First-principles data

r2SCAN predicts that Al₂In₃N₃Sb₂ (R3m, #160) has a unit-cell volume (hexagonal axes, 30 atoms) of 591.8 Å³.

r2SCAN predicts that TaInN₂ (P6₃/mmc, #194) has a unit-cell volume (8 atoms) of 91.76 Å³.

PET-OMat-S (machine-learned potential) gives In₈CdNi (C222, #21) a unit-cell volume of 511.5 Å³ and a number of atoms in the cell of 20.

vdW-DF-cx gives Nb₅CN₄ (P6̄m2, #187) a unit-cell volume (10 atoms) of 108.9 Å³.

r2SCAN gives Ba₃Si₄H₂ (P4₂/mnm, #136) a unit-cell volume (36 atoms) of 911.9 Å³.

r2SCAN gives Pb₂GeSn (P3m1, #156) a unit-cell volume of 280.6 Å³, a number of formula units Z of 2 and a volume per atom of 35.08 Å³.

PET-MAD-S 1.6+D3(BJ) (machine-learned potential) gives MoSe₂ (Cm, #8) a unit-cell volume (6 atoms) of 123.4 Å³ and a volume per atom of 20.57 Å³.

r2SCAN+rVV10 gives Cs2KSb (F-43m) a unit-cell volume (Z = 4) of 691.2 Å³ and a volume per atom of 43.20 Å³.